Simulation summary

We ran r2SCAN+rVV10 on Ba3Ir(CN)3 (P63/m) and found that its cell volume (20 atoms) is 425.0 Å³.
We ran DFT-PBEsol on PtCu3Ag2 (P-3m1) and found that its unit cell volume (Z = 1) is 83.29 Å³.
When In3Al2P5 (indium aluminum phosphide) (C2) is calculated with DFT-PBEsol, the volume of the unit cell is 463.7 Å³, the number of atoms in the cell is 20 and the volume per atom is 23.18 Å³.
When ZnSiAs2 (P3m1) is calculated with PET-OMAD-S (machine-learned potential), the volume of the unit cell (4 atoms) is 86.72 Å³ and the volume per atom is 21.68 Å³.
We ran DFT (LDA) on Ge2Ga2Se5 (P-3m1) and found that its volume of the unit cell (9 atoms) is 188.9 Å³ and its volume per atom is 20.99 Å³.
When Cs2OsO2F4 (C2/m) is calculated with DFT-r2SCAN, the cell volume V (Z = 2) is 338.7 Å³ and the volume per atom is 18.82 Å³.
We ran SevenNet-0+D3(BJ) (machine-learned potential) on Cs2TiCl4Br2 (Imm2) and found that its unit cell volume (18 atoms) is 571.8 Å³.
When BaGe2P2 (I41/amd) is calculated with DFT-r2SCAN, the volume of the conventional unit cell (Z = 8) is 1000 Å³.
We ran r2SCAN+D4 on Hf3As2Se9 (P31m) and found that its conventional cell volume (Z = 1) is 385.1 Å³.
We ran DFT-r2SCAN on Pt2Zn2Sn (P-3m1) and found that its volume of the unit cell is 88.50 Å³ and its number of formula units Z is 1.
We ran DFT-r2SCAN on TaRhPb (F-43m) and found that its unit cell volume (12 atoms) is 243.6 Å³.
We ran DFT (LDA) on intermetallic Pt2Al3 (P-3m1) and found that its conventional cell volume (5 atoms) is 78.12 Å³ and its volume per atom is 15.62 Å³.
When YPt5 (P6/mmm) is calculated with DFT-r2SCAN, the unit cell volume (Z = 1) is 109.0 Å³.
When RuIrBr6 (ruthenium iridium bromide) (P-31m) is calculated with r2SCAN+rVV10, the conventional cell volume is 215.3 Å³ and the number of atoms in the cell is 8.
We ran BKS (force field) on stishovite (SiO2) and found that its cell volume V is 45.75 Å³, its number of formula units Z is 2 and its volume per atom is 7.625 Å³.
When CdI2-type GeI2 (P-3m1) is calculated with r2SCAN-L, the unit cell volume (Z = 1) is 113.9 Å³.
When GdFeO3-type YTiO3 is calculated with DFT-r2SCAN, the cell volume V (20 atoms) is 230.0 Å³.
When Rh3FeO6 (Cmmm) is calculated with PBE+U, the unit cell volume is 225.2 Å³, the number of formula units Z is 2 and the volume per atom is 11.26 Å³.
When zinc-blende SnC (F-43m) is calculated with DFT (LDA), the unit cell volume is 124.6 Å³ and the number of formula units Z is 4.
We ran DFT-r2SCAN on Mn2TlAsTe (Cmcm) and found that its unit cell volume (Z = 4) is 526.0 Å³.
We ran MACE-MPA-0 (machine-learned potential) on Sb3InO4Se2 (Amm2) and found that its cell volume (20 atoms) is 342.5 Å³.
When FeOsF8 (iron osmium fluoride) (C2/m) is calculated with r2SCAN+U, the cell volume V is 262.4 Å³, the number of formula units Z is 2 and the volume per atom is 13.12 Å³.
When MgZr2Ge2 (magnesium zirconium germanide) (P4/mbm) is calculated with DFT-r2SCAN, the unit cell volume (Z = 2) is 191.5 Å³.
We ran MACE-MPA-0 (machine-learned potential) on Mg14GaSb (magnesium gallium antimonide) (P-6m2) and found that its volume of the conventional unit cell (16 atoms) is 359.5 Å³.
When Mg5CdTe6 (magnesium cadmium telluride) (P31m) is calculated with PET-OMAD-S (machine-learned potential), the unit-cell volume is 401.8 Å³, the number of formula units Z is 1 and the volume per atom is 33.48 Å³.
When Sc2HfSe4 (scandium hafnium selenide) (Pm) is calculated with r2SCAN+rVV10, the cell volume (Z = 2) is 308.7 Å³ and the volume per atom is 22.05 Å³.
We ran PET-OMat-S (machine-learned potential) on intermetallic V3CrAl5 (Imm2) and found that its volume of the conventional unit cell (18 atoms) is 256.6 Å³.
We ran optB88-vdW on intermetallic PdAuAgCu (P4mm) and found that its unit cell volume (4 atoms) is 62.67 Å³.
We ran DFT-PBEsol on intermetallic Rh5Ni4 (C2/m) and found that its cell volume V (Z = 2) is 219.9 Å³.
When Hf4ZnC2S (P-6m2) is calculated with DFT-PBEsol, the volume of the unit cell is 122.0 Å³ and the number of formula units Z is 1.
We ran DFT-r2SCAN on MnRh2SO8 (P2/m) and found that its unit cell volume (Z = 1) is 113.0 Å³ and its volume per atom is 9.413 Å³.
We ran DFT (LDA) on Sn2Si3C4Ge (R3m) and found that its volume of the unit cell (hexagonal axes) is 432.6 Å³, its number of atoms in the cell is 30 and its volume per atom is 14.42 Å³.